Simulation summary

Sc5Ta4S (space group I4/mmm, no. 139) was studied in r²SCAN, where its elastic constant C44 equals 54.12 GPa, its Poisson's ratio (Hill average) equals 0.261, its longitudinal speed of sound in a polycrystal equals 4.582 km/s, its transverse speed of sound in a polycrystal equals 2.606 km/s and its elastic Debye temperature equals 312.7 K.
LaScPt2 (space group Amm2, no. 38) (same cell size and shape as LaYPt2) was studied in PET-MAD-S 1.6 (machine-learned potential), where its lowest optical phonon at the zone centre (negative if imaginary) equals 34.57 cm⁻¹.
FePd5Al2 (space group Pbam, no. 55) was studied in r²SCAN, where its formation energy equals -0.61 eV/atom.
Within r²SCAN-L, NiCuN (space group P4/nmm) (at 12 GPa) is found to have a density of states within about 0.2 eV of the Fermi level of 0.505 states/eV per atom.
LaAlP2 (space group Pnma, no. 62) was studied in HSE, where its theoretical least direct gap equals 0.71 eV.
La5Ge2C2 (space group Pbam, no. 55) was studied in r²SCAN, where its shear modulus equals 30.0 GPa, its Young's modulus equals 76.7 GPa, its Poisson ratio equals 0.28, its density equals 6.20 g/cm³, its hydrostatic bulk modulus equals 57.0 GPa and its universal anisotropy index equals 0.48.
Within r²SCAN, Ta4GaSi (space group I422) is found to have a volume of 16.4 Å³/atom.
Within r²SCAN, CsNdCdTe3 (space group Cmcm, no. 63) is found to have a density of 5.35 g/cm³ and an energy above competing phases of -19 meV/atom. When it is measured, the density is 5.596 g/cm³ (orthorhombic, X-ray density).
FeRuPt6 (space group C2/m, no. 12) was studied in r²SCAN, where its states at the Fermi level equals 0.81 per eV per atom.
Within r²SCAN, Y2Pd3Au2 (space group C2/m, no. 12) is found to have a plasma frequency of 3.66 eV, a rms Fermi velocity of 5.36 ×10⁵ m/s, a resistivity times mean free path of 20.7 ×10⁻¹⁶ Ω m², a lowest plasma frequency of 3.24 eV, a highest plasma frequency of 4.07 eV and a resistivity times mean free path along best axis of 16.4 ×10⁻¹⁶ Ω m².
W6IrRh (space group Pm-3) was studied in MACE-MPA-0 (machine-learned potential), where its longitudinal speed of sound in a polycrystal equals 5.063 km/s, its transverse speed of sound in a polycrystal equals 2.354 km/s and its elastic Debye temperature equals 318.0 K.
WMo2 (space group Fd-3m) was studied in HSE (remark: without LO-TO splitting), where its highest zone-center phonon equals 393 cm-1.
Within PBEsol+DMFT, PdAu4 (space group Immm, no. 71) is found to have a largest lasting moment of a d shell in the paramagnet of 0.017 μB, a largest instantaneous moment of a d shell of 0.618 μB and a mass enhancement of the quasiparticles of 1.012.
Within r²SCAN+D3(BJ), Si2C3 (space group Imma) (+1.6% biaxial strain in the (010) plane) is found to have a longest distance from C to its first shell of neighbours of 1.537 Å and a strain normal to the (010) plane of -0.647 %.
CsNa4Ag3F12 (space group Im-3, no. 204) was studied in r²SCAN, where its magnetisation equals 0.080 T and its spin polarisation at Fermi level equals 100 %.
Er on Zn's site in Mg2ZnSe2S (space group Cmc21) (in the growth that favours it most) was studied in r²SCAN with HSE06 band edges (remark: further charges may be stable), where its formation energy with Fermi level at valence band top (charge +1) equals -1.09 eV, its formation energy with Fermi level at valence band top (charge 0) equals 2.22 eV and its formation energy with Fermi level at valence band top (charge -1) equals 5.98 eV.